Calculated properties

Li4Ba (P63/mmc) by r2SCAN → interband imaginary permittivity ε″ at 3 eV 1.1, interband imaginary permittivity ε″ at 5 eV 0.77
BaCu3 (#166) by r2SCAN → interband imaginary permittivity ε″ at 0.5 eV 70, interband imaginary permittivity ε″ at 0.75 eV 57, interband imaginary permittivity ε″ at 1 eV 29, interband imaginary permittivity ε″ at 1.25 eV 17, interband imaginary permittivity ε″ at 1.5 eV 12, interband imaginary permittivity ε″ at 2 eV 8.7
Zr8Pd3Ag (P4/mmm) by r2SCAN → interband imaginary permittivity ε″ at 3 eV 13, interband imaginary permittivity ε″ at 5 eV 9.4
LaNi2P2 (#129) by r2SCAN → interband imaginary permittivity ε″ at 3 eV 11, interband imaginary permittivity ε″ at 5 eV 11